Computed values

Fe-Pt-Ni compound Fe5Pt4Ni (P4/mmm, no. 123), +1.5% uniaxial strain along [001], other dimensions held
functional: HSE12s
net magnetic moment μ: 1.89 μB/atom

K2Sc2PaS6 (potassium scandium protactinium sulfide) (C2/m, no. 12)
functional: r²SCAN+rVV10
net magnetic moment μ: 0.09 μB/atom

Cs3Ag2CuF9 (cesium silver copper fluoride) (P-3m1, no. 164)
functional: DFT (r2SCAN)
net magnetic moment μ: 0.07 μB/atom

PaFeAl2 (Cmcm)
functional: DFT (r2SCAN)
net magnetic moment μ: 0.00 μB/atom

V-Rh-Pd compound V2Rh3Pd (Cmmm, no. 65)
functional: DFT (r2SCAN)
net magnetic moment μ: 0.26 μB/atom

MnB4 (Immm)
functional: v2-sregTM
net magnetic moment μ: 0.12 μB/atom

Nb-Mn-Pt compound NbMn4Pt (F-43m, no. 216)
functional: DFT (r2SCAN)
net magnetic moment μ: 0.00 μB/atom

Rb10MnGa9O20(OH)4 (P1, no. 1)
functional: r²SCAN+rVV10
net magnetic moment μ: 0.00 μB/atom